crystal & symmetry & method & result \\
\hline
La₅Si₂Sb₂ & Cmce & r2SCAN+rVV10 & resistivity times mean free path along worst axis 61.8 ×10⁻¹⁶ Ω m²; spin polarisation of current 41 % \\
WFeRhPt & I4̄m2 & DFT-r2SCAN & resistivity times mean free path along worst axis 12.5 ×10⁻¹⁶ Ω m²; spin polarisation of current -23 % \\
Au₃Sn₂ & Fdd2 & DFT-r2SCAN & resistivity times mean free path along worst axis 20.5 ×10⁻¹⁶ Ω m² \\
Pd₅B & Cm & DFT-r2SCAN & resistivity times mean free path along worst axis 17.0 ×10⁻¹⁶ Ω m² \\
Ca2Mn2C2N & C2/m & DFT-r2SCAN & resistivity times mean free path along worst axis 185 ×10⁻¹⁶ Ω m² \\
Ti4AlCN2 & P63/mmc & DFT-r2SCAN & resistivity times mean free path along worst axis 37.6 ×10⁻¹⁶ Ω m² \\
Zr₄CoCu₃ & Pmm2 & DFT-r2SCAN & resistivity times mean free path along worst axis 56.4 ×10⁻¹⁶ Ω m² \\
Zr2GaC & R-3m & DFT-r2SCAN & resistivity times mean free path along worst axis 38.4 ×10⁻¹⁶ Ω m² \\
MnPd₅In₂ & Fmmm & DFT-r2SCAN & resistivity times mean free path along worst axis 21.9 ×10⁻¹⁶ Ω m² \\
Sc₂ZnGa₂ & C2/m & DFT-r2SCAN & resistivity times mean free path along worst axis 26.1 ×10⁻¹⁶ Ω m²; spin polarisation of current 14 % \\
Tl₃AgMn₂Cl₉ & P3̄m1 & r2SCAN+U+rVV10 & resistivity times mean free path along worst axis 83.9 ×10⁻¹⁶ Ω m²; spin polarisation of current 100 % \\
MgAu₁₄Ga & P4/mmm & DFT-r2SCAN & resistivity times mean free path along worst axis 11.5 ×10⁻¹⁶ Ω m² \\